PBE gives Pb2CuMgO4 in No. 123 a unit cell volume of 134.0 Å³, a number of formula units Z of 1 and a volume per atom of 16.75 Å³.
HSE06+D3(BJ) gives Nb5Se2 in No. 139 a unit cell volume of 240.5 Å³ and a number of formula units Z of 2.
r²SCAN predicts that Ag3CuS2 in No. 59 has a unit cell volume of 242.8 Å³ and a number of formula units Z of 2.
r²SCAN predicts that gamma''-NbNi3 has a conventional cell volume (8 atoms) of 96.48 Å³.
PBEsol gives PdAgO2 in No. 53 a unit-cell volume of 106.1 Å³ and a number of formula units Z of 2.
LDA predicts that WTaS2Se2 in P-6m2 has a unit cell volume (Z = 1) of 114.0 Å³.
rigid-ion Morse (force field) gives Sr2ZrSnO6 in No. 127 a volume of the conventional unit cell (Z = 2) of 275.1 Å³.
PET-OMAD-S (machine-learned potential) predicts that InAl5As3P3 in No. 156 has a unit cell volume (Z = 1) of 269.0 Å³.